First-principles data

Task: estimate the r2SCANh result for NaTaNb2O5F6 [C2/c].
Answer: static dielectric constant 17

Task: estimate the r2SCAN result for TlBiS2 [R-3m] (under 0.5 GPa) (remark: doubtful).
Answer: static dielectric constant 95

Task: estimate the r2SCAN+D3(BJ) result for ordered In0.5Al0.5S [Ima2].
Answer: static dielectric constant 23

Q: What does r2SCAN give for wurtzite BeO?
A: The static dielectric constant is 7.
Measurements on it find a static permittivity of 6.7 (at 1 GHz).

Q: What does r2SCAN give for SrTiGe2O7 [C2]?
A: The static dielectric constant is 17.

Q: What does PBEsol give for CaTaNbO6 [Cm]?
A: The static dielectric constant is 15.

Q: What does r2SCAN and r2SCAN+rVV10 give for MoS2 [P-6m2]?
A: The static dielectric constant is 11.
Measurements on MoS2 (2H, P63/mmc) find a static permittivity of 15.4 (in the basal plane, infrared reflectivity).

Q: What does PBEsol give for LiNbO3-type ZnTiO3 (uniaxially strained by +1.6% along [1-100], zero transverse strain)?
A: The static dielectric constant is 39.
In experiments on unstrained ZnTiO3 (R-3), the static permittivity is 19 (microwave dielectric resonator).

Task: estimate the r2SCAN result for RbY3F10 [Fm-3m].
Answer: static dielectric constant 8

Q: What does r2SCAN give for BaCuSi2P3 [P2_1/m]?
A: The static dielectric constant is 15.

Q: What does r2SCANh give for Ba3Hf2O7 [I4/mmm]?
A: The static dielectric constant is 28.

Task: estimate the r2SCAN and r2SCAN+rVV10 result for GaSbTe3 [P2_1/m].
Answer: static dielectric constant 45

Task: estimate the r2SCAN result for Zn2OSe [I-42d].
Answer: static dielectric constant 11

Q: What does r2SCAN give for BaNbNO2 [P4mm]?
A: The static dielectric constant is 36.